Calculated properties

With r²SCAN, we obtain for tetragonal AgMnOSe (No. 129) an energy above hull (E_hull) of 150 meV/atom, a cohesive energy Ec of 3.80 eV/atom, a density of states at the Fermi level of 0.27 per eV per atom, a bare Sommerfeld coefficient of 2.52 mJ/(mol K²) and a ρ_calc of 5.65 g/cm^3.

Calculations on monoclinic Zr8NS2 (No. 12) with r²SCAN yield an energy above hull (E_hull) of 67 meV/atom, a cohesive energy Ec of 6.10 eV/atom, a density of states at the Fermi level of 0.87 per eV per atom, a bare Sommerfeld coefficient of 22.4 mJ/(mol K²) and a ρ_calc of 6.46 g/cm^3.

With r²SCAN+rVV10, we obtain for Ba2Bi3Sb2 (C2/m) an energy above hull (E_hull) of 104 meV/atom, a cohesive energy Ec of 3.16 eV/atom, a density of states at the Fermi level of 0.40 per eV per atom, a bare Sommerfeld coefficient of 6.65 mJ/(mol K²), a ρ_calc of 7.53 g/cm^3 and a formation energy per atom including spin-orbit coupling of -0.640 eV/atom.

With r²SCAN, we obtain for monoclinic MgAg6Ga2 intermetallic (No. 12) an energy above hull (E_hull) of 23 meV/atom, a cohesive energy Ec of 2.77 eV/atom, a density of states at the Fermi level of 0.27 per eV per atom, a bare Sommerfeld coefficient of 5.67 mJ/(mol K²) and a ρ_calc of 8.77 g/cm^3.

Calculations on monoclinic SrLa3Fe4O12 (strontium lanthanum iron oxide) (No. 6) with r²SCAN+U yield an energy above hull (E_hull) of 11 meV/atom, a density of states at the Fermi level of 0.12 per eV per atom, a bare Sommerfeld coefficient of 5.8 mJ/(mol K²) and a ρ_calc of 6.36 g/cm^3.

Calculations on monoclinic Zn3Ta2O8 (zinc tantalum oxide) (No. 15) with r²SCAN, quasi-harmonic to first order, at constant pressure, with the electrons' part, if any yield a r2SCAN-calculated heat capacity Cp at 300 K of 254 J/(mol K).

Calculations on La2Pd4AuSn3 (P-4m2) with r²SCAN yield an energy above hull (E_hull) of 35 meV/atom, a cohesive energy Ec of 4.55 eV/atom, a density of states at the Fermi level of 0.60 per eV per atom, a bare Sommerfeld coefficient of 14.1 mJ/(mol K²), a ρ_calc of 9.32 g/cm^3 and a formation energy per atom including spin-orbit coupling of -0.799 eV/atom.

With r²SCAN, we obtain for monoclinic Pt6Cu5P (platinum copper phosphide) (No. 12) an energy above hull (E_hull) of 43 meV/atom, a cohesive energy Ec of 4.96 eV/atom, a density of states at the Fermi level of 0.36 per eV per atom, a bare Sommerfeld coefficient of 10.3 mJ/(mol K²), a ρ_calc of 15.66 g/cm^3 and a formation energy per atom including spin-orbit coupling of -0.198 eV/atom.

With r²SCAN, we obtain for tetragonal MgGaSn2 intermetallic (No. 123) an energy above hull (E_hull) of 182 meV/atom, a cohesive energy Ec of 2.69 eV/atom, a density of states at the Fermi level of 0.39 per eV per atom, a bare Sommerfeld coefficient of 3.68 mJ/(mol K²), a ρ_calc of 5.90 g/cm^3 and a formation energy per atom including spin-orbit coupling of 0.078 eV/atom.

With r²SCAN, we obtain for cubic Pd2AlSn3 intermetallic (No. 224) a mean coefficient of linear thermal expansion at T = 300 K of 14.13 10⁻⁶/K, a Grüneisen γ(300 K) of 2.162, a Cp at 300 K of 149.76 J/(mol K) and an entropy at 298.15 K of 236.40 J/(mol K).

With r²SCAN, we obtain for orthorhombic TaNiPt6 intermetallic (No. 69) an energy above hull (E_hull) of 65 meV/atom, a cohesive energy Ec of 6.24 eV/atom, a density of states at the Fermi level of 0.68 per eV per atom, a bare Sommerfeld coefficient of 12.88 mJ/(mol K²), a ρ_calc of 19.55 g/cm^3 and a formation energy per atom including spin-orbit coupling of -0.388 eV/atom.

With PBEsol+DMFT, we obtain for tetragonal LaCoBC (No. 129) a Sommerfeld coefficient of 18.016 mJ/(mol K²).

With r²SCAN, we obtain for orthorhombic Mn5Ga3Ge2 (manganese gallium germanide) (No. 63) an energy above hull (E_hull) of 86 meV/atom, a cohesive energy Ec of 3.36 eV/atom, a density of states at the Fermi level of 0.63 per eV per atom, a bare Sommerfeld coefficient of 14.8 mJ/(mol K²) and a ρ_calc of 6.84 g/cm^3.

With r²SCAN, we obtain for tetragonal TiMnRuGe (titanium manganese ruthenium germanide) (No. 119) an energy above hull (E_hull) of 150 meV/atom, a cohesive energy Ec of 4.97 eV/atom, a density of states at the Fermi level of 0.29 per eV per atom, a bare Sommerfeld coefficient of 2.76 mJ/(mol K²) and a ρ_calc of 8.18 g/cm^3.

Calculations on rhombohedral CoAlO3 (cobalt aluminum oxide) (No. 161) with r²SCAN, harmonic, at constant volume yield a constant-volume heat capacity at 298 K (r2SCAN, harmonic approximation) of 79.5 J/(mol K).

Calculations on orthorhombic MoRu5 intermetallic (No. 65) with PBEsol+DMFT yield a Sommerfeld coefficient of 18.882 mJ/(mol K²).

Calculations on Nb2AuC (P63/mmc) (+2% biaxial strain in the (11-20) plane) with PBEsol+DMFT yield a Sommerfeld coefficient of 5.672 mJ/(mol K²).

Calculations on tetragonal Ti5MoSn2 intermetallic (No. 139) with r²SCAN yield an energy above hull (E_hull) of 68 meV/atom, a cohesive energy Ec of 4.74 eV/atom, a density of states at the Fermi level of 0.79 per eV per atom, a bare Sommerfeld coefficient of 14.96 mJ/(mol K²), a ρ_calc of 6.75 g/cm^3 and a formation energy per atom including spin-orbit coupling of -0.290 eV/atom.

Calculations on a (100) slab of orthorhombic ScNiP (scandium nickel phosphide) (No. 62) (9.4 Å thick layer) with PBEsol+DMFT yield a Sommerfeld coefficient of 3.120 mJ/(mol K²).

Calculations on cubic Ba4CaTa3O12 (barium calcium tantalum oxide) (No. 229) with r²SCAN yield an energy above hull (E_hull) of 50 meV/atom, a cohesive energy Ec of 6.66 eV/atom, a density of states at the Fermi level of 0.27 per eV per atom, a bare Sommerfeld coefficient of 12.8 mJ/(mol K²), a ρ_calc of 7.64 g/cm^3 and a formation energy per atom including spin-orbit coupling of -3.255 eV/atom.

With r²SCAN, harmonic, we obtain for rhombohedral Ni3Ge2 (nickel germanide) (No. 166) a lattice vibrational entropy (r2SCAN, T = 298 K) of 151.0 J/(mol K), a largest vibrational wavenumber at the Brillouin-zone centre (r2SCAN, LO shift omitted) of 353 cm^-1, a r²SCAN minimum phonon frequency (negative if imaginary, otherwise set to 0) of 0 cm^-1, a min ω_opt(Γ) (r2SCAN, < 0 if imaginary) of 89 cm^-1, a centre of gravity of the r²SCAN vibrational density of states of 188 cm^-1 and a vibrational zero-point energy at the r²SCAN level of 34.9 meV/atom.

Calculations on tetragonal FeRhSe2 (iron rhodium selenide) (No. 115) with r²SCAN+rVV10 yield an energy above hull (E_hull) of 142 meV/atom, a cohesive energy Ec of 4.33 eV/atom, a density of states at the Fermi level of 0.36 per eV per atom, a bare Sommerfeld coefficient of 3.44 mJ/(mol K²) and a ρ_calc of 6.57 g/cm^3.

Calculations on orthorhombic MnCo5Ga6 intermetallic (No. 65) with PBEsol+DMFT yield a Sommerfeld coefficient of 30.30 mJ/(mol K²).

Calculations on tetragonal TiNi2Si3 (titanium nickel silicide) (No. 139) with r²SCAN yield an energy above hull (E_hull) of 82 meV/atom, a cohesive energy Ec of 5.20 eV/atom, a density of states at the Fermi level of 0.40 per eV per atom, a bare Sommerfeld coefficient of 5.64 mJ/(mol K²) and a ρ_calc of 5.20 g/cm^3.